Computed values

formula, space group, case, expt., functional, remark, result
Pb5TeS4, I4/m, -, -, HSE, -, theoretical least direct gap 0.81 eV
MnFe2Zn4, R-3m, -, -, r²SCAN, -, density of states within about 0.2 eV of the Fermi level 0.606 states/eV per atom; spin polarisation near the Fermi level -42.46 %; largest spin moment on one atom 3.183 μB
La2Pt3CuAs4, P-4m2, -, -, r²SCAN, -, reflectance (450 nm) 48 %; reflectance (550 nm) 46 %; reflectance (633 nm) 41 %; reflectance (650 nm) 41 %
SiGe, F-43m, -, "Si0.5Ge0.5 (alloy, amorphous): optical gap = 1.43 eV (film, hydrogenated a-Si,Ge:H, about 50 at.% Ge, magnetron sputtered, Tauc plot)", HSE, -, theoretical band gap with spin-orbit coupling 1.03 eV
Sr3SmRhO6, R-3c, -, -, r²SCAN, -, field gradient Vzz (O) 8.29 ×10²¹ V/m²; field gradient's asymmetry (O) 0.21; quadrupole coupling size (O) 5.13 MHz; highest NQR line (O) 1.53 MHz
Zr5CuIn3(10-12) surface, P-62m, -, -, GGA-PBEsol, -, surface energy 1.72 J/m²
Bi2MnScO6, C2/c, -, -, r2SCAN+U shifted to the HSE06 gap, -, refractive index at long wavelengths 2.28; electronic permittivity 5.22; refractive index at 589 nm 2.36; birefringence at long wavelengths 0.106; birefringence at 589 nm 0.123; Abbe number 23
Sc3Ru2Co, C2/m, -, -, r2SCAN+rVV10, -, density of states within about 0.4 eV of the Fermi level 0.728 states/eV per atom
C23H24Cl2CoN5O2P, P1, -, -, r2SCAN+rVV10 shifted to the HSE06 gap, -, refractive index at long wavelengths 1.72; electronic permittivity 2.95; refractive index at 589 nm 1.75; birefringence at long wavelengths 0.099; birefringence at 589 nm 0.111; Abbe number 32
TeSe3O, P1, -, -, r2SCAN+rVV10, -, energy above hull 134 meV/atom; cohesive energy 2.90 eV/atom; density 4.64 g/cm³; formation energy with spin-orbit coupling -0.200 eV/atom
Y2Cu2Zn, Immm, -, -, r²SCAN, -, site moments (Y) 0.07 μB
Sr3Al2ZrO9, P-3m1, -, -, r²SCAN, "metallic, and in good metals electrons carry most of the heat", bulk over shear modulus 1.91; longitudinal sound speed 7.33 km/s; transverse sound speed 4.07 km/s; mean sound speed 4.53 km/s; Debye temperature 590 K; minimum lattice thermal conductivity 1.6 W/(m K)
BaMg(CO3)2, R-3, -, "BaMg(CO3)2 (norsethite, R32): refractive index = 1.693 (powder, at 589 nm, in the basal plane, first of two ordinary indices reported)", r2SCAN shifted to the HSE06 gap, -, refractive index at long wavelengths 1.64; electronic permittivity 2.70; refractive index at 589 nm 1.66; birefringence at long wavelengths 0.163; birefringence at 589 nm 0.171; Abbe number 69
SrHfN2, P4/nmm, at 300 K, -, r²SCAN, -, cubic forces at classical thermal displacements percent of harmonic 13; four phonon percent of heat carrying phonons scattering 16; tunnelling percent of conductivity 3
HfMnIr2, Fm-3m, -, -, GGA-PBEsol, -, elastic Debye temperature 285.7 K
Li4Np3S8, R-3m, -, -, r²SCAN, -, hole mass (in the ab plane) 8.7 m_e; hole mass (along c) 29 m_e
C3H20Cl2N2O5Pt, P-1, -, -, HSE, -, theoretical least direct gap 3.75 eV; theoretical band gap with spin-orbit coupling 3.75 eV; theoretical least direct gap with spin-orbit coupling 3.75 eV
In2SnO5, P-1, no spin, -, r2SCAN+rVV10, -, density 7.20 g/cm³; cohesive energy 4.72 eV/atom
C10H8CoN6O4S2(011) surface, P-1, "half a plane of S termination above half a plane of CN, half a plane of Co, half a plane of CN, half a plane of S and HO", -, r2SCAN+rVV10, -, moment within spheres of topmost atoms (Co) 2.33 μB
6H-perovskite Ba3ZnOs2O9, -, -, -, r²SCAN, -, electron density of states mass 9.8 m_e; effective density of conduction states at 300 K 7.7e+20 per cm³; distance to the next conduction band of its spin 0.00 eV; hole mass 5.5 m_e; hole density of states mass 8.3 m_e; effective density of valence states at 300 K 6e+20 per cm³
C4H12F10N2Th2, P21/c, -, -, r2SCAN+SOC, -, valence spin splitting 0.00 meV; valence spin splitting coefficient α 0.00 eV Å; conduction spin splitting 0.00 meV; conduction spin splitting coefficient α 0.00 eV Å
CoAgZn6, P4/mmm, -, -, r²SCAN, -, width of hyperbolic range 0.00 eV; mean interband ε2 from 800 to 2500 nm 37
YAgHfS4, Imma, at 600 K, -, r²SCAN, -, frequency below which heat is carried in 100 nm grains (50%) 37 cm-1; frequency below which heat is carried in 100 nm grains (90%) 164 cm-1
BaLaNO, Pmc2_1, -, -, r2SCAN0, -, theoretical widest gap near the Fermi level 2.825 eV; theoretical gap between filled and empty levels 2.825 eV